r2SCAN run on NiTi3S6 (R-3, rhombohedral) finished: phonon contribution to the Helmholtz free energy (T = 50 K) = 43 meV atom⁻¹, phonon contribution to the Helmholtz free energy (T = 100 K) = 41 meV atom⁻¹, phonon contribution to the Helmholtz free energy (T = 200 K) = 29 meV atom⁻¹, phonon contribution to the Helmholtz free energy (T = 298 K) = 7 meV atom⁻¹, phonon contribution to the Helmholtz free energy (T = 600 K) = -101 meV atom⁻¹, phonon contribution to the Helmholtz free energy (T = 1000 K) = -302 meV atom⁻¹
r2SCAN+U run on Li2CrVO4 (C2/m, monoclinic) finished: phonon contribution to the Helmholtz free energy (T = 50 K) = 72 meV atom⁻¹, phonon contribution to the Helmholtz free energy (T = 100 K) = 71 meV atom⁻¹, phonon contribution to the Helmholtz free energy (T = 200 K) = 66 meV atom⁻¹, phonon contribution to the Helmholtz free energy (T = 298 K) = 54 meV atom⁻¹, phonon contribution to the Helmholtz free energy (T = 600 K) = -18 meV atom⁻¹, phonon contribution to the Helmholtz free energy (T = 1000 K) = -168 meV atom⁻¹
r2SCAN run on Na6ZnSn2 (C2/m, monoclinic) finished: phonon contribution to the Helmholtz free energy (T = 50 K) = 20 meV atom⁻¹, phonon contribution to the Helmholtz free energy (T = 100 K) = 13 meV atom⁻¹, phonon contribution to the Helmholtz free energy (T = 200 K) = -15 meV atom⁻¹, phonon contribution to the Helmholtz free energy (T = 298 K) = -55 meV atom⁻¹, phonon contribution to the Helmholtz free energy (T = 600 K) = -221 meV atom⁻¹, phonon contribution to the Helmholtz free energy (T = 1000 K) = -501 meV atom⁻¹
r2SCAN run on Zr2Fe3Ge (P6_3/mmc, hexagonal) finished: phonon contribution to the Helmholtz free energy (T = 50 K) = 35 meV atom⁻¹, phonon contribution to the Helmholtz free energy (T = 100 K) = 33 meV atom⁻¹, phonon contribution to the Helmholtz free energy (T = 200 K) = 19 meV atom⁻¹, phonon contribution to the Helmholtz free energy (T = 298 K) = -7 meV atom⁻¹, phonon contribution to the Helmholtz free energy (T = 600 K) = -126 meV atom⁻¹, phonon contribution to the Helmholtz free energy (T = 1000 K) = -344 meV atom⁻¹
r2SCAN run on SrMg2MoN4 (Pmn2_1, orthorhombic) finished: phonon contribution to the Helmholtz free energy (T = 50 K) = 71 meV atom⁻¹, phonon contribution to the Helmholtz free energy (T = 100 K) = 70 meV atom⁻¹, phonon contribution to the Helmholtz free energy (T = 200 K) = 61 meV atom⁻¹, phonon contribution to the Helmholtz free energy (T = 298 K) = 46 meV atom⁻¹, phonon contribution to the Helmholtz free energy (T = 600 K) = -37 meV atom⁻¹, phonon contribution to the Helmholtz free energy (T = 1000 K) = -201 meV atom⁻¹
r2SCAN+rVV10 run on Tl2HgSnSe4 (I-42m) finished: phonon contribution to the Helmholtz free energy (T = 50 K) = 15 meV atom⁻¹, phonon contribution to the Helmholtz free energy (T = 100 K) = 4 meV atom⁻¹, phonon contribution to the Helmholtz free energy (T = 200 K) = -32 meV atom⁻¹, phonon contribution to the Helmholtz free energy (T = 298 K) = -79 meV atom⁻¹, phonon contribution to the Helmholtz free energy (T = 600 K) = -269 meV atom⁻¹, phonon contribution to the Helmholtz free energy (T = 1000 K) = -581 meV atom⁻¹
r2SCAN+U run on CaMnO3 (R-3, rhombohedral) finished: phonon contribution to the Helmholtz free energy (T = 50 K) = 70 meV atom⁻¹, phonon contribution to the Helmholtz free energy (T = 100 K) = 69 meV atom⁻¹, phonon contribution to the Helmholtz free energy (T = 200 K) = 63 meV atom⁻¹, phonon contribution to the Helmholtz free energy (T = 298 K) = 49 meV atom⁻¹, phonon contribution to the Helmholtz free energy (T = 600 K) = -29 meV atom⁻¹, phonon contribution to the Helmholtz free energy (T = 1000 K) = -187 meV atom⁻¹
r2SCAN run on La3SbO3 (C2/m, monoclinic) finished: phonon contribution to the Helmholtz free energy (T = 50 K) = 37 meV atom⁻¹, phonon contribution to the Helmholtz free energy (T = 100 K) = 33 meV atom⁻¹, phonon contribution to the Helmholtz free energy (T = 200 K) = 15 meV atom⁻¹, phonon contribution to the Helmholtz free energy (T = 298 K) = -13 meV atom⁻¹, phonon contribution to the Helmholtz free energy (T = 600 K) = -140 meV atom⁻¹, phonon contribution to the Helmholtz free energy (T = 1000 K) = -368 meV atom⁻¹
r2SCAN+rVV10 run on Ba3GaS4Br (Pnma, orthorhombic) finished: phonon contribution to the Helmholtz free energy (T = 50 K) = 27 meV atom⁻¹, phonon contribution to the Helmholtz free energy (T = 100 K) = 22 meV atom⁻¹, phonon contribution to the Helmholtz free energy (T = 200 K) = -2 meV atom⁻¹, phonon contribution to the Helmholtz free energy (T = 298 K) = -37 meV atom⁻¹, phonon contribution to the Helmholtz free energy (T = 600 K) = -186 meV atom⁻¹, phonon contribution to the Helmholtz free energy (T = 1000 K) = -444 meV atom⁻¹
r2SCAN+rVV10 run on B2H6 (P21/c) finished: phonon contribution to the Helmholtz free energy (T = 50 K) = 218 meV atom⁻¹, phonon contribution to the Helmholtz free energy (T = 100 K) = 217 meV atom⁻¹, phonon contribution to the Helmholtz free energy (T = 200 K) = 210 meV atom⁻¹, phonon contribution to the Helmholtz free energy (T = 298 K) = 200 meV atom⁻¹, phonon contribution to the Helmholtz free energy (T = 600 K) = 153 meV atom⁻¹, phonon contribution to the Helmholtz free energy (T = 1000 K) = 55 meV atom⁻¹
r2SCAN run on Sr2B2O5 (P2_1/c, monoclinic) finished: phonon contribution to the Helmholtz free energy (T = 50 K) = 92 meV atom⁻¹, phonon contribution to the Helmholtz free energy (T = 100 K) = 90 meV atom⁻¹, phonon contribution to the Helmholtz free energy (T = 200 K) = 80 meV atom⁻¹, phonon contribution to the Helmholtz free energy (T = 298 K) = 64 meV atom⁻¹, phonon contribution to the Helmholtz free energy (T = 600 K) = -18 meV atom⁻¹, phonon contribution to the Helmholtz free energy (T = 1000 K) = -177 meV atom⁻¹
r2SCAN run on Ba(OCN)I (Pnma, orthorhombic) finished: phonon contribution to the Helmholtz free energy (T = 50 K) = 74 meV atom⁻¹, phonon contribution to the Helmholtz free energy (T = 100 K) = 69 meV atom⁻¹, phonon contribution to the Helmholtz free energy (T = 200 K) = 48 meV atom⁻¹, phonon contribution to the Helmholtz free energy (T = 298 K) = 19 meV atom⁻¹, phonon contribution to the Helmholtz free energy (T = 600 K) = -107 meV atom⁻¹, phonon contribution to the Helmholtz free energy (T = 1000 K) = -328 meV atom⁻¹
r2SCAN run on Zr3Rh4 (R-3, rhombohedral) finished: phonon contribution to the Helmholtz free energy (T = 50 K) = 25 meV atom⁻¹, phonon contribution to the Helmholtz free energy (T = 100 K) = 20 meV atom⁻¹, phonon contribution to the Helmholtz free energy (T = 200 K) = -2 meV atom⁻¹, phonon contribution to the Helmholtz free energy (T = 298 K) = -36 meV atom⁻¹, phonon contribution to the Helmholtz free energy (T = 600 K) = -182 meV atom⁻¹, phonon contribution to the Helmholtz free energy (T = 1000 K) = -437 meV atom⁻¹
r2SCAN run on Ag3CuF7 (Cm, monoclinic) finished: phonon contribution to the Helmholtz free energy (T = 50 K) = 38 meV atom⁻¹, phonon contribution to the Helmholtz free energy (T = 100 K) = 34 meV atom⁻¹, phonon contribution to the Helmholtz free energy (T = 200 K) = 16 meV atom⁻¹, phonon contribution to the Helmholtz free energy (T = 298 K) = -12 meV atom⁻¹, phonon contribution to the Helmholtz free energy (T = 600 K) = -140 meV atom⁻¹, phonon contribution to the Helmholtz free energy (T = 1000 K) = -367 meV atom⁻¹
r2SCAN run on Ta2Co2GaSb (I-42d, tetragonal) finished: phonon contribution to the Helmholtz free energy (T = 50 K) = 36 meV atom⁻¹, phonon contribution to the Helmholtz free energy (T = 100 K) = 33 meV atom⁻¹, phonon contribution to the Helmholtz free energy (T = 200 K) = 18 meV atom⁻¹, phonon contribution to the Helmholtz free energy (T = 298 K) = -8 meV atom⁻¹, phonon contribution to the Helmholtz free energy (T = 600 K) = -129 meV atom⁻¹, phonon contribution to the Helmholtz free energy (T = 1000 K) = -349 meV atom⁻¹
r2SCAN run on YWN3 (Ama2, orthorhombic) finished: phonon contribution to the Helmholtz free energy (T = 50 K) = 72 meV atom⁻¹, phonon contribution to the Helmholtz free energy (T = 100 K) = 70 meV atom⁻¹, phonon contribution to the Helmholtz free energy (T = 200 K) = 60 meV atom⁻¹, phonon contribution to the Helmholtz free energy (T = 298 K) = 42 meV atom⁻¹, phonon contribution to the Helmholtz free energy (T = 600 K) = -46 meV atom⁻¹, phonon contribution to the Helmholtz free energy (T = 1000 K) = -217 meV atom⁻¹
r2SCAN+rVV10 run on CsBeCrSe3 (Cmcm, orthorhombic) finished: phonon contribution to the Helmholtz free energy (T = 50 K) = 35 meV atom⁻¹, phonon contribution to the Helmholtz free energy (T = 100 K) = 30 meV atom⁻¹, phonon contribution to the Helmholtz free energy (T = 200 K) = 10 meV atom⁻¹, phonon contribution to the Helmholtz free energy (T = 298 K) = -20 meV atom⁻¹, phonon contribution to the Helmholtz free energy (T = 600 K) = -156 meV atom⁻¹, phonon contribution to the Helmholtz free energy (T = 1000 K) = -393 meV atom⁻¹
r2SCAN run on YCu7O12 (Im-3, cubic) finished: phonon contribution to the Helmholtz free energy (T = 50 K) = 69 meV atom⁻¹, phonon contribution to the Helmholtz free energy (T = 100 K) = 68 meV atom⁻¹, phonon contribution to the Helmholtz free energy (T = 200 K) = 61 meV atom⁻¹, phonon contribution to the Helmholtz free energy (T = 298 K) = 47 meV atom⁻¹, phonon contribution to the Helmholtz free energy (T = 600 K) = -32 meV atom⁻¹, phonon contribution to the Helmholtz free energy (T = 1000 K) = -191 meV atom⁻¹
r2SCAN+U+rVV10 run on CoC2O4·2H2O (C2/c, monoclinic) finished: phonon contribution to the Helmholtz free energy (T = 50 K) = 170 meV atom⁻¹, phonon contribution to the Helmholtz free energy (T = 100 K) = 169 meV atom⁻¹, phonon contribution to the Helmholtz free energy (T = 200 K) = 162 meV atom⁻¹, phonon contribution to the Helmholtz free energy (T = 298 K) = 151 meV atom⁻¹, phonon contribution to the Helmholtz free energy (T = 600 K) = 91 meV atom⁻¹, phonon contribution to the Helmholtz free energy (T = 1000 K) = -31 meV atom⁻¹
r2SCAN run on InGaWO6 (P-31c, trigonal) finished: phonon contribution to the Helmholtz free energy (T = 50 K) = 69 meV atom⁻¹, phonon contribution to the Helmholtz free energy (T = 100 K) = 68 meV atom⁻¹, phonon contribution to the Helmholtz free energy (T = 200 K) = 59 meV atom⁻¹, phonon contribution to the Helmholtz free energy (T = 298 K) = 43 meV atom⁻¹, phonon contribution to the Helmholtz free energy (T = 600 K) = -40 meV atom⁻¹, phonon contribution to the Helmholtz free energy (T = 1000 K) = -207 meV atom⁻¹
r2SCAN run on BaCuO2(O2) (P-1, triclinic) finished: phonon contribution to the Helmholtz free energy (T = 50 K) = 61 meV atom⁻¹, phonon contribution to the Helmholtz free energy (T = 100 K) = 58 meV atom⁻¹, phonon contribution to the Helmholtz free energy (T = 200 K) = 45 meV atom⁻¹, phonon contribution to the Helmholtz free energy (T = 298 K) = 24 meV atom⁻¹, phonon contribution to the Helmholtz free energy (T = 600 K) = -79 meV atom⁻¹, phonon contribution to the Helmholtz free energy (T = 1000 K) = -271 meV atom⁻¹
r2SCAN run on Cd4OF6 (P4_2/nmc, tetragonal) finished: phonon contribution to the Helmholtz free energy (T = 50 K) = 42 meV atom⁻¹, phonon contribution to the Helmholtz free energy (T = 100 K) = 39 meV atom⁻¹, phonon contribution to the Helmholtz free energy (T = 200 K) = 25 meV atom⁻¹, phonon contribution to the Helmholtz free energy (T = 298 K) = 0.0 meV atom⁻¹, phonon contribution to the Helmholtz free energy (T = 600 K) = -116 meV atom⁻¹, phonon contribution to the Helmholtz free energy (T = 1000 K) = -327 meV atom⁻¹
r2SCAN+rVV10 run on Ba2Bi2O2S3 (C2/m, monoclinic) finished: phonon contribution to the Helmholtz free energy (T = 50 K) = 33 meV atom⁻¹, phonon contribution to the Helmholtz free energy (T = 100 K) = 28 meV atom⁻¹, phonon contribution to the Helmholtz free energy (T = 200 K) = 7 meV atom⁻¹, phonon contribution to the Helmholtz free energy (T = 298 K) = -25 meV atom⁻¹, phonon contribution to the Helmholtz free energy (T = 600 K) = -164 meV atom⁻¹, phonon contribution to the Helmholtz free energy (T = 1000 K) = -408 meV atom⁻¹
r2SCAN run on ZrCuGeAs (P4/nmm, tetragonal) finished: phonon contribution to the Helmholtz free energy (T = 50 K) = 30 meV atom⁻¹, phonon contribution to the Helmholtz free energy (T = 100 K) = 27 meV atom⁻¹, phonon contribution to the Helmholtz free energy (T = 200 K) = 10 meV atom⁻¹, phonon contribution to the Helmholtz free energy (T = 298 K) = -19 meV atom⁻¹, phonon contribution to the Helmholtz free energy (T = 600 K) = -150 meV atom⁻¹, phonon contribution to the Helmholtz free energy (T = 1000 K) = -384 meV atom⁻¹